Computed values

Calculations on cubic Cu2LaMg (No. 225) with r2SCAN+SOC yield a unit cell volume of 324.8 Å³ and a number of formula units Z of 4.
Calculations on monoclinic Hg2Ca3AsP3 (No. 8) with r2SCAN meta-GGA yield a unit cell volume (Z = 2) of 409.2 Å³.
With r2SCAN+rVV10, we obtain for tetragonal ScRbTe4 (No. 125) a unit cell volume (12 atoms) of 396.5 Å³.
With DFT (PBEsol), we obtain for orthorhombic ordered Ta0.5Nb0.5O2 (No. 65) a unit cell volume (12 atoms) of 140.1 Å³.
Calculations on GaGeSiP (R3m) with r2SCAN meta-GGA yield a unit cell volume (hexagonal axes, Z = 3) of 249.0 Å³.
With DFT (PBEsol), we obtain for In2AlGaS4 (C2) a unit cell volume of 372.2 Å³ and a number of atoms in the cell of 16.
Calculations on rhombohedral ordered GeTe0.75Se0.25 (No. 160) with DFT (PBE) yield a unit cell volume (hexagonal axes, 24 atoms) of 670.9 Å³.
Calculations on tetragonal RuLaNAs (No. 129) with DFT (PBEsol) yield a unit cell volume (Z = 2) of 135.5 Å³.
With r2SCAN meta-GGA, we obtain for trigonal ThNa2P2 (No. 164) a unit cell volume (Z = 1) of 122.9 Å³ and a volume per atom of 24.58 Å³.
Calculations on hexagonal Zr2CP (No. 194) with r2SCAN meta-GGA yield a unit cell volume of 126.7 Å³ and a number of atoms in the cell of 8.
Calculations on tetragonal Hf3H2Te2 (No. 142) with r2SCAN meta-GGA yield a unit cell volume (56 atoms) of 1042 Å³ and a volume per atom of 18.61 Å³.
With r2SCAN+rVV10, we obtain for orthorhombic Sc7Si2Te2 (No. 44) a unit cell volume of 483.3 Å³, a number of formula units Z of 2 and a volume per atom of 21.97 Å³.
With r2SCAN meta-GGA, we obtain for monoclinic RuIn2O5 (No. 15) a unit cell volume (Z = 4) of 393.3 Å³.
With vdW-DF, we obtain for orthorhombic Mo3TaS8 (No. 44) a unit cell volume of 484.1 Å³, a number of atoms in the cell of 24 and a volume per atom of 20.17 Å³.
With r2SCAN meta-GGA, we obtain for trigonal IrGaBiO6 (No. 149) a unit cell volume of 112.3 Å³, a number of atoms in the cell of 9 and a volume per atom of 12.48 Å³.
With HSE06+D3, we obtain for C2H7N3Se2 (P-1) a unit cell volume (Z = 2) of 297.0 Å³.